Simulation summary

Ca₆LaTe₈ (Fm-3m) by r2SCAN+rVV10 → energy above hull 103 meV/atom, cohesive energy 4.27 eV/atom, states at Fermi level 0.51 per eV per atom, unenhanced Sommerfeld coefficient 18.0 mJ/(mol K²), density 4.57 g/cm³, formation energy with spin-orbit coupling -1.767 eV/atom
HfGeTe (P4/nmm) by PBEsol → lowest optical phonon at the zone centre (negative if imaginary) 77.38 cm⁻¹, mean linear thermal expansion coefficient at 300 K 10.13 10⁻⁶/K, mean Grüneisen parameter at 300 K 1.659, heat capacity at constant pressure at 300 K 73.44 J/(mol K), entropy at 298.15 K 109.65 J/(mol K)
PdSn₄ phase by r²SCAN → volume change on forming from the elements -3.63 %, heat of formation -121.0 kJ/mol, energy above competing phases 0.305 kJ/mol
NbTcSi (P-62m) by r2SCAN, harmonic → ratio of the lowest phonon gap's upper edge to its lower (1 if there is no gap) by r2SCAN 1.28, zero-point energy by r2SCAN 44.9 meV per atom, vibrational entropy at 298 K by r2SCAN 76.5 J/(mol K)
Zr₆NiBi₂ (P-62m) by r²SCAN → energy above hull 0.0 meV/atom, cohesive energy 5.26 eV/atom, states at Fermi level 0.72 per eV per atom, unenhanced Sommerfeld coefficient 15.39 mJ/(mol K²), density 8.53 g/cm³, formation energy with spin-orbit coupling -0.418 eV/atom
Sr₆Sb₂ON (Fm-3m) by r2SCAN+rVV10 → energy above hull 35 meV/atom, cohesive energy 3.99 eV/atom, states at Fermi level 0.22 per eV per atom, unenhanced Sommerfeld coefficient 5.2 mJ/(mol K²), density 4.96 g/cm³, formation energy with spin-orbit coupling -1.499 eV/atom
amorphous Sb–Te–S (19 at.% Sb, 47 at.% Te and 34 at.% S) by r2SCAN+rVV10 (remark: a learned potential made the glass) → vibrational entropy at 300 K 5.33 k_B per atom, zero-point energy 24.5 meV/atom
Ti2Si (I4/mcm) by r²SCAN → energy above hull 0.0 meV/atom, cohesive energy 5.39 eV/atom, states at Fermi level 0.43 per eV per atom, unenhanced Sommerfeld coefficient 3.03 mJ/(mol K²), density 4.44 g/cm³
Y3Ru2Si3 (Cmcm) by r²SCAN → energy above hull 0.0 meV/atom, cohesive energy 5.78 eV/atom, states at Fermi level 0.38 per eV per atom, unenhanced Sommerfeld coefficient 7.12 mJ/(mol K²), density 5.96 g/cm³
Mg5Pd2Zn5 (Immm) by r²SCAN → energy above hull 83 meV/atom, cohesive energy 2.32 eV/atom, states at Fermi level 0.26 per eV per atom, unenhanced Sommerfeld coefficient 7.3 mJ/(mol K²), density 5.30 g/cm³
La₃Cu₂Zn₂As₄ (P-3m1) by r²SCAN → energy above hull 132 meV/atom, cohesive energy 4.04 eV/atom, states at Fermi level 0.70 per eV per atom, unenhanced Sommerfeld coefficient 18.0 mJ/(mol K²), density 6.81 g/cm³
ZrSi₂O₆ (C2/c) by r²SCAN → isochoric heat capacity (50 K) 17.1 J/(mol K), isochoric heat capacity (100 K) 51.3 J/(mol K), isochoric heat capacity (200 K) 108.0 J/(mol K), isochoric heat capacity (298 K) 144.0 J/(mol K), isochoric heat capacity (600 K) 193.5 J/(mol K), isochoric heat capacity (1000 K) 212.4 J/(mol K)
CuAu-type copper indium disulfide (CuInS2) by PET-OMAD-S (machine-learned potential) → lowest optical phonon at the zone centre (negative if imaginary) 59.94 cm⁻¹, mean linear thermal expansion coefficient at 300 K 6.656 10⁻⁶/K, mean Grüneisen parameter at 300 K 0.793, heat capacity at constant pressure at 300 K 92.12 J/(mol K), entropy at 298.15 K 136.08 J/(mol K)
MgHf₂N₃ (P-3m1), at: M by r2SCAN, harmonic → ratio of the lowest phonon gap's upper edge to its lower (1 if there is no gap) by r2SCAN 1.07, zero-point energy by r2SCAN 64.2 meV per atom, vibrational entropy at 298 K by r2SCAN 117.6 J/(mol K), lowest phonon at M (negative if imaginary) by r2SCAN 118 cm⁻¹
MoVFeAl (P4mm), using the MoMnFeAl cell parameters by PBEsol+DMFT → electronic heat capacity coefficient γ 38.296 mJ/(mol K²)
La4GeTe2Se (P2/m) by r2SCAN+rVV10 → energy above hull 1 meV/atom, cohesive energy 5.40 eV/atom, states at Fermi level 0.44 per eV per atom, unenhanced Sommerfeld coefficient 8.24 mJ/(mol K²), density 6.31 g/cm³, formation energy with spin-orbit coupling -1.813 eV/atom